First-principles data

| Formula | Space group | Method | Isochoric molar heat capacity at 50 K [J/(mol K)] | Isochoric molar heat capacity at 100 K [J/(mol K)] | Isochoric molar heat capacity at 200 K [J/(mol K)] | Isochoric molar heat capacity at 298 K [J/(mol K)] | Isochoric molar heat capacity at 600 K [J/(mol K)] | Isochoric molar heat capacity at 1000 K [J/(mol K)] | experiment |
|---|---|---|---|---|---|---|---|---|---|
| rhombohedral Ag6RhF12 | R-3, #148 | DFT-r2SCAN | 148 | 276 | 388 | 428 | 462 | 469 | - |
| Ca3Cu2O5 | Immm | DFT-r2SCAN | 23 | 88 | 172 | 206 | 237 | 245 | - |
| CaY4Si3O13 | P63 | DFT-r2SCAN | 52 | 153 | 294 | 372 | 468 | 502 | - |
| orthorhombic YOF | Pbca, #61 | DFT-r2SCAN | 7.5 | 26.1 | 51.0 | 61.8 | 71.1 | 73.5 | - |
| perovskite GdCrO3 | - | r2SCAN+U | 13.0 | 36.0 | 75.0 | 96.0 | 116.0 | 121.5 | - |
| ZnGa4As4S | R3m | DFT-r2SCAN | 66 | 143 | 211 | 231 | 245 | 248 | - |
| AgMgAsO4 | I-4 | DFT-r2SCAN | 36.4 | 66.5 | 107.1 | 130.9 | 159.6 | 168.7 | - |
| Ni | - | DFT-r2SCAN | 3.4 | 12.6 | 20.6 | 22.8 | 24.4 | 24.7 | heat capacity 26.1 J/(mol K) (fcc, 293 K) |